AlSiP3 (Pnma, orthorhombic), at a temperature of 600 K by r2SCAN → lattice contribution to the thermal conductivity 5.3 W m⁻¹ K⁻¹, isotopically pure κph 5.4 W m⁻¹ K⁻¹, lattice contribution to the thermal conductivity with 100 nm grains 3.8 W m⁻¹ K⁻¹, lattice thermal diffusivity (D_lat) 2.4 mm²/s, CV 2.21 MJ/(m³ K), anharmonic phonon line width in % of frequency (heat-capacity-weighted average) 1.8
RhCmO3 (Pnma) by r2SCAN → ΔE_hull 0.0 meV per atom, cohesive energy Ec 5.82 eV/atom, crystallographic density Dx 10.97 g/cm³, total magnetic moment 0.00 μB per formula unit, DFT+SOC formation energy -2.261 eV/atom
LuLi3Ag2 (C2/m) by HSE06 → formation energy per atom -0.09 eV/atom
Mg3AsN (P4/mbm, tetragonal), n-type conduction by r²SCAN with spin–orbit coupling → Seebeck coefficient at 900 K and a carrier concentration of 1e+18 cm⁻³ -639 μV K⁻¹, Seebeck coefficient at 900 K and a carrier concentration of 1e+19 cm⁻³ -442 μV K⁻¹, Seebeck coefficient at 900 K and a carrier concentration of 1e+20 cm⁻³ -252 μV K⁻¹, Seebeck coefficient at 900 K and a carrier concentration of 1e+21 cm⁻³ -99 μV K⁻¹
KLiTlAs (R3m, rhombohedral) by HSE06 → average volume per atom 28.7 Å^3/atom
Mg4Te3Se (P-4m2), (001) surface, ending in half a plane of Mg over Se, from the bulk band edges by r²SCAN+rVV10 → E_vac − E_VBM 7.37 eV
RbPuTiBr6 (C2/c, monoclinic) by r²SCAN+U → calculated minimum direct band gap 0.84 eV, calculated Eg^SOC 0.99 eV
hexagonal titanium(0001)/cubic strontium telluride (100) by r²SCAN+rVV10 (remark: this method failed a lab check: work of separation) → work of separation per unit area 1.28 J/m2
Ca3Y4Se8 (C2/m, monoclinic) by r²SCAN+rVV10 → resistivity–mean free path product along the worst axis 33.6 ×10⁻¹⁶ Ω m²
SrTeO3 (P21/c) by r2SCAN → average second-order on-site IFC of Sr atoms 105 N/m, average second-order on-site IFC of Te atoms 539 N/m, average second-order on-site IFC of O atoms 194 N/m
Y2Cu2In (P4/mbm, tetragonal) by r²SCAN, from the optical spectrum → Drude plasma energy ħω_p 4.01 eV
La2SiO5 (lanthanum monosilicate) (P21/c, monoclinic) by r2SCAN → shear modulus 44.9 GPa, elastic modulus 117 GPa, Poisson's ratio σ 0.31, crystallographic density Dx 5.46 g/cm³, bulk modulus 85.4 GPa, elastic anisotropy (universal index) 2.6
kesterite Cu2ZnSnSe4 (I-4) by r2SCAN → elastic stiffness C11 85.9 GPa, elastic stiffness C12 53.4 GPa, elastic stiffness C13 53.1 GPa, elastic stiffness C33 85.8 GPa, elastic stiffness C44 37.4 GPa, elastic stiffness C66 37.4 GPa
LaAgTiO4 (P4/nmm, tetragonal), at 9 GPa by r2SCAN → calculated energy band gap 2.17 eV
BaAgSeF (P4/nmm, tetragonal) by HSE06 → conduction-band effective mass 0.32 mₑ
chalcopyrite zinc silicon diarsenide, silicon-on-zinc antisite defect by HSE06 → (+/2+) double donor level above the valence band 1.10 eV, (+/2+) double donor level below the conduction band 0.66 eV, (0/+) donor level above the valence band 1.28 eV, (0/+) donor level below the conduction band 0.48 eV